Computed values

| Crystal | Symmetry | Method | Volume of the unit cell (20 atoms) [Å³] |
|---|---|---|---|
| intermetallic CoNi2CuPt | No. 5 | PET-OMat-S (machine-learned potential) | 241.3 |